Computed values

1. Ge3HfO8 in Immm: DFT-PBEsol conventional cell volume 245.5 Å³, number of formula units Z 2
2. Li2Ca5(CO3)6·2H2O in P21/c, no. 14: HSE06+D3 unit cell volume (74 atoms) 820.7 Å³, volume per atom 11.09 Å³
3. AgZn2AlS4 in I-42m, no. 121: optB86b-vdW unit-cell volume 327.1 Å³, number of formula units Z 2
4. Y3Zr7Si6 in P-62m: DFT-r2SCAN unit-cell volume 330.2 Å³, number of formula units Z 1
5. rock-salt CdS in Fm-3m: DFT (LDA) volume of the conventional unit cell 153.1 Å³, number of formula units Z 4
6. HfZr2TiN4 in Pmm2: DFT-PBEsol volume of the unit cell (8 atoms) 89.10 Å³
7. Si2CGe in R3m, no. 160: PET-MAD-S 1.6 (machine-learned potential) volume of the unit cell (hexagonal axes, 12 atoms) 181.7 Å³
8. chalcopyrite MgSnAs2 in I-42d, no. 122: DFT-r2SCAN unit-cell volume 441.9 Å³, number of atoms in the cell 16
9. KBiHf2O6 in P4/mmm, no. 123: DFT-r2SCAN unit cell volume (10 atoms) 136.5 Å³, volume per atom 13.65 Å³
10. ReNiAs in F-43m: MACE-MPA-0 (machine-learned potential) volume of the unit cell 181.8 Å³, number of formula units Z 4
11. In2Bi in P63/mmc, no. 194: PET-OMAD-S (machine-learned potential) unit cell volume (Z = 2) 167.6 Å³
12. CSe2 in P42/mnm: rVV10 cell volume 176.3 Å³, number of formula units Z 2